orthorhombic CaSc₂Te₄ (Pnma) by r2SCAN meta-GGA => net spin moment 0.0 μ_B/atom
cubic BiMg₃ (Pm3̄m) by r2SCAN meta-GGA => color coordinate L* 84, a* value 2, color parameter b* 0.00, C* value in CIELAB color space 2